Simulation summary

Task: estimate the r2SCAN+SOC result for Hf incorporated on the Nb sublattice (site 1 of 2) in TiNb3Mo4 (Pmmm, #47) (16.7% Hf) (remark: doubtful).
Answer: average DOS within approximately ±0.4 eV of the Fermi level 0.997 states/eV per atom

Task: estimate the HSE06 result for NbSTe (F-43m, #216).
Answer: average DOS within approximately ±0.4 eV of the Fermi level 0.494 states/eV per atom

Task: estimate the r2SCAN+SOC result for a neutral Sb-site vacancy (site 2 of 2) in AgAu2InSb2 (P-4m2, #115) (24-atom cell).
Answer: average DOS within approximately ±0.4 eV of the Fermi level 0.348 states/eV per atom

Task: estimate the LAK result for PdGaO2 (P63/mmc).
Answer: average DOS within approximately ±0.4 eV of the Fermi level 0.129 states/eV per atom

Task: estimate the SOGGA11 result for a substitutional Zr dopant in Rh (rhodium metal) (Fm-3m, #225) (1 in 27).
Answer: average DOS within approximately ±0.4 eV of the Fermi level 1.363 states/eV per atom

Q: What does PBEsol give for ordered Hf0.5Zr0.5In3 (I4mm, #107)?
A: The average DOS within approximately ±0.4 eV of the Fermi level is 0.313 states/eV per atom and the ΔE vs. P4/nmm order is -0.239 meV per atom.

Task: estimate the HSE06 result for neutral Rh on the La site in LaRhCuZn (R3m, #160) (32-atom cell).
Answer: average DOS within approximately ±0.4 eV of the Fermi level 0.392 states/eV per atom

Q: What does r2SCAN give for Mo4AlGeC2 (P-6m2, #187)?
A: The average DOS within approximately ±0.4 eV of the Fermi level is 0.566 states/eV per atom.